{"compound": "Cs3PoBr", "space_group": "P3m1, No. 156", "method": "r2SCAN+rVV10", "conventional cell volume [Å³]": 267.2, "number of atoms in the cell": 5}
{"compound": "FeNi2ZnN", "space_group": "P4/mmm, No. 123", "method": "SevenNet-l3i5 (machine-learned potential)", "volume of the conventional unit cell (Z = 1) [Å³]": 52.73, "volume per atom [Å³]": 10.55}
{"compound": "MgCu2GeTe4", "space_group": "I-42m, No. 121", "method": "MS2", "unit-cell volume [Å³]": 444.2, "number of atoms in the cell": 16}
{"compound": "PtPd", "space_group": "I41/amd, No. 141", "method": "PBE", "unit cell volume [Å³]": 123.2, "number of atoms in the cell": 8}
{"compound": "zircon ScVO4", "method": "CHGNet 0.3.0 (machine-learned potential)", "unit cell volume [Å³]": 292.7, "number of formula units Z": 4, "volume per atom [Å³]": 12.20}
{"compound": "Cu16MgGa6ZrB8S32", "space_group": "P-4, No. 81", "method": "r2SCANh", "cell volume [Å³]": 1056, "number of atoms in the cell": 64, "volume per atom [Å³]": 16.50}
{"compound": "Sc3Pd2", "space_group": "P4/mbm, No. 127", "method": "PBEsol", "conventional cell volume (Z = 2) [Å³]": 192.3}
{"compound": "Ru4Zn3Sn", "space_group": "I4/mmm, No. 139", "method": "LDA", "volume of the unit cell [Å³]": 218.0, "number of formula units Z": 2}
{"compound": "YCuP2", "space_group": "I-4m2, No. 119", "method": "r2SCAN+rVV10", "volume of the conventional unit cell [Å³]": 139.1, "number of formula units Z": 2, "volume per atom [Å³]": 17.38}
{"compound": "CdHfO3", "space_group": "R3c, No. 161", "method": "MACE-MPA-0 (machine-learned potential)", "cell volume V (hexagonal axes) [Å³]": 391.0, "number of formula units Z": 6, "volume per atom [Å³]": 13.03}
{"compound": "Nb6Si", "space_group": "P63/mmc, No. 194", "method": "r²SCAN", "unit cell volume [Å³]": 245.8, "number of formula units Z": 2}
{"compound": "CrTiN2", "space_group": "P4/mmm, No. 123", "method": "r²SCAN", "unit cell volume [Å³]": 37.11, "number of atoms in the cell": 4}
{"compound": "Li5PS", "space_group": "P4/mmm, No. 123", "method": "PBEsol+D3", "unit cell volume (7 atoms) [Å³]": 94.83}
{"compound": "Mn3Pd5", "space_group": "Cmmm, No. 65", "method": "r²SCAN", "volume of the conventional unit cell [Å³]": 237.9, "number of formula units Z": 2}
{"compound": "anatase-type TaON", "method": "r2SCAN+rVV10", "unit cell volume (Z = 4) [Å³]": 155.9}
{"compound": "Cd5S3SeTe", "space_group": "R3m, No. 160", "method": "CHGNet 0.3.0 (machine-learned potential)", "remark": "doubtful: this method may have relaxed the cell to another structure than the given one", "cell volume (hexagonal axes, 30 atoms) [Å³]": 800.2}